{"compound": "zincblende gallium phosphide", "method": "LDA", "volume of the unit cell [Å³]": 157.7, "number of atoms in the cell": 8}
{"compound": "Ruddlesden-Popper Sr3Fe2O6", "space_group": "I4/mmm", "method": "r²SCAN+U", "volume of the unit cell [Å³]": 304.3, "number of atoms in the cell": 22, "volume per atom [Å³]": 13.83}
{"compound": "hafnium disulfide", "space_group": "R-3m, #166", "method": "r²SCAN+D3(BJ)", "volume of the unit cell (hexagonal axes) [Å³]": 205.7, "number of atoms in the cell": 9}
{"compound": "La3YAg4O4", "space_group": "I4mm, #107", "method": "PBEsol", "volume of the unit cell (Z = 2) [Å³]": 475.6}
{"compound": "HgMo2Te4", "space_group": "P-3m1", "method": "r²SCAN+rVV10", "volume of the unit cell [Å³]": 184.7, "number of formula units Z": 1, "volume per atom [Å³]": 26.39}
{"compound": "TiV2C2", "space_group": "R-3m", "method": "r2SCAN", "volume of the unit cell (hexagonal axes) [Å³]": 158.5, "number of atoms in the cell": 15}
{"compound": "PbMgSSe", "space_group": "Pmm2, #25", "method": "r2SCAN", "volume of the unit cell [Å³]": 121.7, "number of atoms in the cell": 4, "volume per atom [Å³]": 30.42}
{"compound": "C4H12Cl2CoN20", "space_group": "P4nc", "method": "HSE06", "volume of the unit cell [Å³]": 838.6, "number of atoms in the cell": 78}
{"compound": "CoTeI", "space_group": "P3m1, #156", "method": "r²SCAN+rVV10", "volume of the unit cell [Å³]": 78.03, "number of atoms in the cell": 3}
{"compound": "YInN2", "space_group": "P4/mmm, #123", "method": "PBE", "volume of the unit cell (Z = 1) [Å³]": 56.05}
{"compound": "Sc2Zn3Ge", "space_group": "Fmmm, #69", "method": "vdW-DF3-opt2", "volume of the unit cell (Z = 8) [Å³]": 806.9}
{"compound": "RhIrO4", "space_group": "I41md, #109", "method": "r2SCAN", "volume of the unit cell (24 atoms) [Å³]": 251.8}
{"compound": "Th8PaNi18Ir27", "space_group": "P6/mmm, #191", "method": "r2SCAN", "volume of the unit cell (Z = 1) [Å³]": 861.8}
{"compound": "Co2PtPd", "space_group": "P4/mmm, #123", "method": "SevenNet-l3i5 (machine-learned potential)", "volume of the unit cell (8 atoms) [Å³]": 108.2, "volume per atom [Å³]": 13.52}
{"compound": "V2Ga3", "space_group": "P-1, #2", "method": "PBEsol", "remark": "doubtful: it relaxed to a cell whose proportions differ from the given one's by over 8%", "volume of the unit cell [Å³]": 71.28, "number of formula units Z": 1}
{"compound": "Na2(HF2)F2", "space_group": "P2/m, #10", "method": "r²SCAN+rVV10", "volume of the unit cell [Å³]": 89.18, "number of atoms in the cell": 7, "volume per atom [Å³]": 12.74}
{"compound": "ZrTa5C5", "space_group": "C2/m, #12", "method": "r2SCAN", "volume of the unit cell [Å³]": 269.3, "number of atoms in the cell": 22}
{"compound": "NbRu2", "space_group": "Immm", "method": "SOGGA", "volume of the unit cell (Z = 2) [Å³]": 87.89, "volume per atom [Å³]": 14.65}
{"compound": "ZrIr", "space_group": "P4/mmm, #123", "method": "SCAN", "volume of the unit cell (2 atoms) [Å³]": 34.61}
{"compound": "CdZnSc4O8", "space_group": "F-43m, #216", "method": "PBE", "volume of the unit cell [Å³]": 719.5, "number of atoms in the cell": 56, "volume per atom [Å³]": 12.85}
{"compound": "Sc2Mg2Au3Zn", "space_group": "P-4m2, #115", "method": "r2SCAN", "volume of the unit cell (Z = 1) [Å³]": 145.2}
{"compound": "antifluorite potassium hexachlororhenate", "space_group": "Fm-3m, #225", "method": "MACE-MPA-0 (machine-learned potential)", "remark": "not the ground state", "volume of the unit cell [Å³]": 1049, "number of formula units Z": 4, "volume per atom [Å³]": 29.14}
{"compound": "Zn5STe4", "space_group": "R-3m, #166", "method": "r2SCAN", "volume of the unit cell (hexagonal axes) [Å³]": 659.7, "number of formula units Z": 3, "volume per atom [Å³]": 21.99}
{"compound": "Al3B2As5", "space_group": "Imm2, #44", "method": "r2SCAN", "volume of the unit cell (20 atoms) [Å³]": 379.0, "volume per atom [Å³]": 18.95}